Q: What does derived from HSE06, and from the study of self-trapping (r²SCAN, with the carrier's self-interaction removed), with any spin-orbit correction give for GaVO4 (space group I-4)?
A: The calculated band gap, with any spin-orbit shift, less the depth of the self-trapped hole's level is 3.32 eV.

Task: estimate the derived from HSE06, and from the study of self-trapping (r²SCAN+rVV10, with the carrier's self-interaction removed), with any spin-orbit correction result for NaAgP6O16 (space group P1).
Answer: calculated band gap, with any spin-orbit shift, less the depth of the self-trapped hole's level 2.74 eV

Q: What does derived from HSE06, and from the study of self-trapping (r²SCAN, with the carrier's self-interaction removed), with any spin-orbit correction give for AlV3O9 (space group C2/c)?
A: The calculated band gap, with any spin-orbit shift, less the depth of the self-trapped hole's level is 2.82 eV.

Task: estimate the derived from HSE06, and from the study of self-trapping (r²SCAN+rVV10, with the carrier's self-interaction removed), with any spin-orbit correction result for K2TeO3 (space group P-3).
Answer: calculated band gap, with any spin-orbit shift, less the depth of the self-trapped hole's level 3.04 eV

Task: estimate the derived from HSE06, and from the study of self-trapping (r²SCAN, with the carrier's self-interaction removed), with any spin-orbit correction result for Zn2AlO2N (space group P63mc).
Answer: calculated band gap, with any spin-orbit shift, less the depth of the self-trapped hole's level 2.35 eV